{"formula": "AsSYZn", "sg": "No. 166", "xc": "r2SCAN", "mean Bader charge on yttrium atoms [e]": 1.98, "mean Bader charge on zinc atoms [e]": 0.60, "mean Bader charge on arsenic atoms [e]": -1.26, "mean Bader charge on sulfur atoms [e]": -1.32}
{"formula": "CoPdPt", "sg": "No. 12", "xc": "r2SCAN", "mean Bader charge on cobalt atoms [e]": 0.57, "mean Bader charge on palladium atoms [e]": -0.09, "mean Bader charge on platinum atoms [e]": -0.47}
{"formula": "Cs2CaMnBr6", "sg": "P-3m1", "xc": "r²SCAN+U+rVV10", "mean Bader charge on cesium atoms [e]": 0.87, "mean Bader charge on calcium atoms [e]": 1.52, "mean Bader charge on manganese atoms [e]": 1.33, "mean Bader charge on bromine atoms [e]": -0.77}
{"formula": "GeLi2Se4Zn", "sg": "No. 7", "xc": "r2SCAN", "mean Bader charge on lithium atoms [e]": 0.88, "mean Bader charge on zinc atoms [e]": 0.83, "mean Bader charge on germanium atoms [e]": 1.09, "mean Bader charge on selenium atoms [e]": -0.92}